crystal	symmetry	case	method	remark	result	observed
rhombohedral ZnRhF₆	#148	-	OFR2	-	magnetic moment per atom 0.12 μB per atom	-
hexagonal Pd₆Cu₂Ag	#187	-	r²SCAN	-	interband imaginary permittivity ε″ at 0.5 eV 53; interband imaginary permittivity ε″ at 0.75 eV 37; interband imaginary permittivity ε″ at 1 eV 30; interband imaginary permittivity ε″ at 1.25 eV 24; interband imaginary permittivity ε″ at 1.5 eV 21; interband imaginary permittivity ε″ at 2 eV 16	-
β-iron disilicide	-	-	HSE06	-	calculated direct band gap 1.69 eV; calculated band gap with SOC 1.60 eV	smallest direct gap = 0.84 eV (β, 298 K, optical measurements), band gap = 0.87 eV (β, orthorhombic, 298 K, direct)
orthorhombic VPN₃	#38	-	r²SCAN	-	B/G ratio 2.48; P-wave velocity VP 9.61 km/s; transverse acoustic velocity 4.92 km/s; average speed of sound 5.51 km/s; characteristic Debye temperature Θ 711 K; κL,min 2.0 W/(m·K)	-
orthorhombic GeSi₂	#53	B incorporated on the Si sublattice (next to 4 Si), 1 of 16 replaced	HSE06	doubtful: the k-points may have missed a band edge, or a crossing of bands	calculated maximum gap around the Fermi energy 0.897 eV	-
triclinic Ag₂NpBr₅	#1	-	r²SCAN+rVV10 shifted to the HSE06 gap	-	long-wavelength limit of the optical refractive index n∞ 2.03; electronic contribution to the dielectric constant 4.12; real refractive index (589 nm) 2.09; Δn (long-wavelength limit) 0.044; birefringence at 589 nm 0.055; Abbe number Vd 21	-
orthorhombic MgAlCrS₄	#74	-	r²SCAN	-	stiffness matrix element C11 156 GPa; stiffness matrix element C12 45.0 GPa; stiffness matrix element C13 66.7 GPa; stiffness matrix element C22 166 GPa; stiffness matrix element C23 67.7 GPa; stiffness matrix element C33 138 GPa	-
cubic boron monoarsenide	-	-	r²SCAN0	-	calculated direct band gap 4.84 eV	smallest direct gap = 4.12 eV (298 K, ellipsometry)
trigonal NaLiCaMgP₂	#156	-	r²SCAN	-	volume 19.2 Å^3/atom	-
monoclinic Tl₃Y₂BiS₆	#12	-	r²SCAN+rVV10	-	volume 26.1 Å^3/atom	-
orthorhombic AuCrGeSe₃	#63	-	r²SCAN	-	number of 4p electrons per germanium atom in filled states 2.1; number of 4p electrons per selenium atom in filled states 4.5; mean energy of the filled selenium 4p states measured from the valence band edge -3.33 eV	-
orthorhombic LaCuAs₂	#42	-	r²SCAN	-	density of states at the Fermi level 0.17 per eV per atom	-
W2Fe3Co	P63/mmc	-	r²SCAN+SOC	-	W orbital moment for magnetization along the c axis -0.023 μ_B; Fe orbital moment for magnetization along the c axis 0.077 μ_B; Co orbital moment for magnetization along the c axis 0.173 μ_B; orbital contribution to the W magnetic moment with spins oriented along the a axis -0.012 μ_B; orbital contribution to the Fe magnetic moment with spins oriented along the a axis 0.111 μ_B; orbital contribution to the Co magnetic moment with spins oriented along the a axis 0.129 μ_B	-
YCoPdGe2	I-4m2	-	r²SCAN	-	volume 17.2 Å^3/atom	-
tetragonal CaCu₂Si₂	#139	-	r²SCAN	-	Ca root mean square displacement (1D RMSD) at 298 K 0.081 Å; Cu root mean square displacement (1D RMSD) at 298 K 0.089 Å; Si root mean square displacement (1D RMSD) at 298 K 0.078 Å	-
monoclinic Na₂LiNpO₄	#10	-	r²SCAN	-	mh* (∥ b) 7.3 m₀	-
YBiO2I2	P4mm	neutral I-on-Bi antisite, 24-atom cell	r²SCAN	-	calculated maximum gap around the Fermi energy 1.900 eV; calculated energy gap between occupied and unoccupied states 0.998 eV	-
tetragonal SrBe₂N₂ (100)	#140	11.2 Å thick layer	r²SCAN	-	E_vac − E_CBM 2.69 eV	-
tetragonal CdO (cadmium(II) oxide)	#140	-	r²SCAN shifted to the HSE06 gap	-	calculated absorption onset energy minus bandgap 0.92 eV; optical absorption edge at 10 μm⁻¹ (direct transitions only) 2.77 eV; α_direct at λ = 589 nm 4.2 per μm; ideal solar cell efficiency for a 0.5 μm thick absorber with direct absorption only 10.2 %	-
tetragonal TmCo₂B₂C	#139	-	r²SCAN	-	plasma energy ħω_p 3.22 eV; root-mean-square Fermi velocity 3.04 ×10⁵ m/s; resistivity–mean free path product (ρλ) 15.4 ×10⁻¹⁶ Ω m²; min. plasma freq. 2.59 eV; maximum Drude plasma frequency 3.49 eV; best-axis ρλ 13.2 ×10⁻¹⁶ Ω m²	-
pyrite-type CuS₂(100)/hexagonal InN(101̄0) Schottky contact	-	-	r²SCAN+rVV10 with HSE06 band edges	this method failed a lab check: a barrier's change between two metals on one substrate	Ec − EF at the interface -0.636 eV; EF − Ev at the interface 1.32 eV	-
monoclinic Ag₂ZnSiSe₂S₂	#5	-	r²SCAN+D3(BJ)-ATM	-	average high-frequency dielectric constant 6.465; n∞ (orientational average) 2.543	-
trigonal RaPb₂Br₆	#162	-	r²SCAN+rVV10	-	dNN(Pb–Br) 3.02 Å; dNN(Ra–Br) 3.30 Å	-
La2Ir3Al5	Ibam	-	r²SCAN	-	La 5d PDOS at EF (states/eV/La atom) 0.65; La 4f PDOS at EF (states/eV/La atom) 0.073; Ir 5d PDOS at EF (states/eV/Ir atom) 0.35; Al 3p PDOS at EF (states/eV/Al atom) 0.37	-
C12H12N2O2S2	P-1	-	HSE06	-	calculated direct band gap 4.13 eV; calculated band gap with SOC 4.13 eV	-
monoclinic RbSe₂Br₆	#15	-	r²SCAN+rVV10	-	magnetic moment per atom 0.00 μB per atom	-
monoclinic BaSn₂S₃	#11	-	r²SCAN+rVV10	-	F_vib(50 K) 26 meV atom⁻¹; F_vib(100 K) 21 meV atom⁻¹; F_vib(200 K) -3 meV atom⁻¹; F_vib(298 K) -37 meV atom⁻¹; F_vib(600 K) -187 meV atom⁻¹; F_vib(1000 K) -445 meV atom⁻¹	-
tetragonal Sr₂Ni₄ZnAs₃	#115	-	r²SCAN	metallic, and in good metals electrons carry most of the heat	B/G ratio 2.13; P-wave velocity VP 4.88 km/s; transverse acoustic velocity 2.62 km/s; average speed of sound 2.93 km/s; characteristic Debye temperature Θ 339 K; κL,min 0.85 W/(m·K)	-
trigonal Pr₃Al₄Si₆	#164	-	r²SCAN	-	averaged Pr self-IFC 109 N/m; averaged Al self-IFC 116 N/m; averaged Si self-IFC 139 N/m	-
film of Ir₃Sr on a-ZrO₂	-	-	r²SCAN	a learned potential made the glass	work function of the separated electrode 2.546 eV; unrelaxed work of separation 2.297 J/m2	-
tetragonal Sc₅SiTe₄	#87	-	r²SCAN	-	heat of formation -1.24 eV/atom	-
trigonal HfNb₃Co₈	#156	-	r²SCAN	-	calculated band gap with SOC 0.00 eV	-